- Na6Li6MgO7 (R-3): r²SCAN+rVV10 net moment 0.00 μB/formula unit
- MnNbAl (P6₃/mmc): DFT-LDA (remark: another spin order may be lower) net moment 2.01 μB/formula unit
- Mg4Hf2C (P-3m1): r²SCAN net moment 0.00 μB/formula unit
- Tl₃Mo₄O₁₂ (R3̄): r²SCAN+U net moment 0.00 μB/formula unit
- ErScO₂ (R3̄m): GGA-PBEsol (remark: another spin order may be lower) net moment 2.72 μB/formula unit
- FeRuTa2O8 (Imm2): r²SCAN+U net moment 0.00 μB/formula unit
- Rb2LiCrI6 (P-3m1): HISS (remark: other calculations of this phase find no net moment) net moment 3.0 μB/formula unit
- Tb₂Ni₃Sb₄ (P4̄m2): r²SCAN (remark: 4f moments left out) net moment 0.00 μB/formula unit